First-principles data

formula & symmetry & theory & remark & result \\
\hline
AuRhGeSeS3 & C2/m & DFT-HSE06 & - & unit cell volume (28 atoms) 532.9 Å³ \\
BeCd5Se6 & P3m1 & DFT-PBEsol & - & unit cell volume (12 atoms) 316.9 Å³ \\
CaZrP$_2$O$_8$ & P-3m1, trigonal & DFT (LDA) & - & unit-cell volume 151.6 Å³; number of formula units Z 1 \\
Sc$_4$P$_2$SeS & C2/c, monoclinic & DFT-HSE06 & - & conventional cell volume (32 atoms) 600.2 Å³; volume per atom 18.76 Å³ \\
K$_2$PbO$_2$ & P-1, triclinic & r2SCAN+rVV10 & - & cell volume 436.0 Å³; number of atoms in the cell 20 \\
Cd$_4$S$_3$Se & Cm, monoclinic & Stillinger-Weber (force field) & - & conventional cell volume 408.3 Å³; number of formula units Z 2 \\
B2 NiMn & Pm-3m & RPBE & - & unit cell volume (Z = 1) 25.52 Å³; volume per atom 12.76 Å³ \\
Mg$_7$Zn$_3$F$_{20}$ & Pmn2$_1$, orthorhombic & DFT-r2SCAN & - & volume of the conventional unit cell 663.6 Å³; number of formula units Z 2 \\
MoO$_3$ & Pmc2$_1$, orthorhombic & DFT-r2SCAN & - & unit-cell volume 218.4 Å³; number of formula units Z 4 \\
Zn$_6$GaAl$_5$ & Cmmm, orthorhombic & DFT-r2SCAN & - & cell volume 369.1 Å³; number of formula units Z 2 \\
Ca$_2$PbBr$_6$ & C2/m, monoclinic & rVV10 & - & cell volume V 603.5 Å³; number of atoms in the cell 18 \\
MnCo$_3$ & Pm-3m, cubic & DFT (LDA) & - & unit cell volume 39.04 Å³; number of formula units Z 1; volume per atom 9.760 Å³ \\
Ti4Ir3 & P-1 & DFT-r2SCAN & - & unit cell volume 209.1 Å³; number of atoms in the cell 14 \\
SOF$_2$ & Cm, monoclinic & HSE06+D3 & - & conventional cell volume 145.5 Å³; number of atoms in the cell 8; volume per atom 18.19 Å³ \\
CaZnOS & P6$_3$mc, hexagonal & AM05 & - & unit cell volume 136.5 Å³; number of atoms in the cell 8 \\
Ti$_2$Ge & I4/mcm, tetragonal & DFT-r2SCAN & - & unit cell volume (Z = 4) 194.2 Å³ \\
ZnNi$_5$V$_4$O$_{16}$ & C2/m, monoclinic & DFT-PBEsol & - & unit cell volume 540.9 Å³; number of formula units Z 2 \\
La$_2$O$_2$Te & I4/mmm, tetragonal & PET-OMat-S (machine-learned potential) & - & unit cell volume (10 atoms) 225.8 Å³ \\
HfZr$_3$Pt$_4$Ga$_2$Bi$_2$ & C2, monoclinic & r2SCAN+D3(BJ)-ATM & - & unit cell volume 506.2 Å³; number of formula units Z 2; volume per atom 21.09 Å³ \\
Ag$_4$HgP$_{12}$ & P2$_1$/c, monoclinic & DFT-r2SCAN & - & cell volume (Z = 2) 682.7 Å³; volume per atom 20.08 Å³ \\
Ta$_2$Pd$_3$Se$_8$ & Pbam, orthorhombic & DFT-r2SCAN & - & unit cell volume 612.0 Å³; number of formula units Z 2 \\
CdMnS2 & Pmm2 & DFT-PBEsol & not the ground state & conventional cell volume 274.1 Å³; number of atoms in the cell 12; volume per atom 22.85 Å³ \\
K2NiF4-type Ba$_2$RuO$_4$ & - & PET-OMAD-S (machine-learned potential) & - & conventional cell volume 207.1 Å³; number of formula units Z 2 \\
RbCuZnF6 & Imma & DFT-r2SCAN & - & unit cell volume 526.0 Å³; number of atoms in the cell 36 \\
SnCuPF & P4/mmm, tetragonal & DFT-PBE & - & cell volume (Z = 1) 71.24 Å³ \\
alpha-Cu$_3$V$_2$O$_8$ & - & DFT-r2SCAN & - & unit-cell volume 155.1 Å³; number of formula units Z 1 \\
YHfTaO$_6$ & Pna2$_1$, orthorhombic & DFT-HSE06 & - & volume of the unit cell 448.2 Å³; number of atoms in the cell 36; volume per atom 12.45 Å³ \\
BaAgGaSn$_2$ & I4mm, tetragonal & DFT-PBEsol & - & unit-cell volume 257.3 Å³; number of formula units Z 2 \\
Hf$_2$Cr$_2$C$_3$ & C2/m, monoclinic & DFT-r2SCAN & - & volume of the conventional unit cell (Z = 2) 165.1 Å³ \\
BaHOBr & Pnma, orthorhombic & DFT-PBEsol & - & unit-cell volume 336.5 Å³; number of atoms in the cell 16 \\
MnTc$_3$O$_8$ & C222, orthorhombic & DFT-r2SCAN & - & cell volume V 286.1 Å³; number of formula units Z 2 \\
RhAgPtAl$_5$ & P3m1, trigonal & MS-PBEl & - & cell volume 127.0 Å³; number of atoms in the cell 8 \\